Pb8Ti15TcO39N (Cm) by r2SCANh → unit cell volume 1748 Å³, number of atoms in the cell 128
Cu3Si (Cmmm) by GGA-PBEsol → unit cell volume 92.95 Å³, number of formula units Z 2
Y3Mg3PdCuAl (P-6) by r²SCAN → unit cell volume (Z = 1) 200.5 Å³
infinite-layer SrCuO2 (P4/mmm) by DFT-LDA → unit cell volume 50.14 Å³, number of atoms in the cell 4, volume per atom 12.53 Å³
Cd4ZnS5 (R3m) by HSE → unit cell volume (hexagonal axes) 731.1 Å³, number of formula units Z 3, volume per atom 24.37 Å³
Fr2TlScBr6 (Fm-3m) by r2SCAN+rVV10 → unit cell volume 1523 Å³, number of formula units Z 4, volume per atom 38.08 Å³
1T-LiTiSe2 by LDA+U → unit cell volume 70.27 Å³, number of atoms in the cell 4
NbTi2SSe5 (P3m1) by rev-vdW-DF2 → unit cell volume 189.2 Å³, number of atoms in the cell 9
ZrIrIn5 (P4/mmm) by GGA-PBEsol → unit cell volume (7 atoms) 149.7 Å³
RbCdCO3H (P-6m2) by r²SCAN → unit cell volume (7 atoms) 100.8 Å³
GeSSe (P63mc) by r2SCAN+rVV10 → unit cell volume 128.2 Å³, number of atoms in the cell 6
Sb2S3 (C2/m) by PBE+D3(BJ) → unit cell volume 478.3 Å³, number of formula units Z 4
LuAsO4 (P4/nbm) by r²SCAN → unit cell volume 134.4 Å³, number of atoms in the cell 12
Sr2NI (R-3m) by GGA-PBE → unit cell volume (hexagonal axes, 12 atoms) 329.2 Å³
Ti2NbNi3Cu3Al3 (Imm2) by BEEF-vdW → unit cell volume 324.7 Å³, number of atoms in the cell 24, volume per atom 13.53 Å³
ScNi2Ir (P4/mmm) by r²SCAN → unit cell volume (Z = 1) 53.60 Å³, volume per atom 13.40 Å³